First-principles data

- LaNbAsO in P4/nmm, No. 129: DFT (r2SCAN) (remark: metallic, and in good metals electrons carry most of the heat) K/μ 2.03, longitudinal elastic wave velocity (vl) 4.86 km/s, S-wave velocity VS 2.65 km/s, vm 2.96 km/s, Debye temperature TD 327 K, amorphous limit of the lattice thermal conductivity 0.78 W m⁻¹ K⁻¹
- La4Bi2PTe in P2/m, No. 10: r²SCAN+rVV10 (remark: metallic, and in good metals electrons carry most of the heat) K/μ 1.77, longitudinal elastic wave velocity (vl) 3.90 km/s, S-wave velocity VS 2.21 km/s, vm 2.46 km/s, Debye temperature TD 228 K, amorphous limit of the lattice thermal conductivity 0.45 W m⁻¹ K⁻¹
- TiMo2Ga in Ama2, No. 40: DFT (r2SCAN) (remark: metallic, and in good metals electrons carry most of the heat) K/μ 2.40, longitudinal elastic wave velocity (vl) 6.04 km/s, S-wave velocity VS 3.12 km/s, vm 3.50 km/s, Debye temperature TD 420 K, amorphous limit of the lattice thermal conductivity 1.1 W m⁻¹ K⁻¹
- SrAl2As2 in P2/m, No. 10: DFT (r2SCAN) K/μ 1.44, longitudinal elastic wave velocity (vl) 5.33 km/s, S-wave velocity VS 3.20 km/s, vm 3.54 km/s, Debye temperature TD 362 K, amorphous limit of the lattice thermal conductivity 0.77 W m⁻¹ K⁻¹
- Sc4RhPdGa2 in R-3m, No. 166: DFT (r2SCAN) (remark: metallic, and in good metals electrons carry most of the heat) K/μ 2.76, longitudinal elastic wave velocity (vl) 5.15 km/s, S-wave velocity VS 2.55 km/s, vm 2.86 km/s, Debye temperature TD 325 K, amorphous limit of the lattice thermal conductivity 0.83 W m⁻¹ K⁻¹
- Mg14ZrSn in Amm2, No. 38: DFT (r2SCAN) (remark: metallic, and in good metals electrons carry most of the heat) K/μ 2.16, longitudinal elastic wave velocity (vl) 5.39 km/s, S-wave velocity VS 2.88 km/s, vm 3.22 km/s, Debye temperature TD 340 K, amorphous limit of the lattice thermal conductivity 0.78 W m⁻¹ K⁻¹
- clinosafflorite (cobalt diarsenide): DFT (r2SCAN) K/μ 1.35, longitudinal elastic wave velocity (vl) 6.11 km/s, S-wave velocity VS 3.72 km/s, vm 4.11 km/s, Debye temperature TD 493 K, amorphous limit of the lattice thermal conductivity 1.2 W m⁻¹ K⁻¹
- Sr2SnSeS3 in Ama2, No. 40: r²SCAN+rVV10 K/μ 2.12, longitudinal elastic wave velocity (vl) 3.71 km/s, S-wave velocity VS 2.00 km/s, vm 2.23 km/s, Debye temperature TD 219 K, amorphous limit of the lattice thermal conductivity 0.47 W m⁻¹ K⁻¹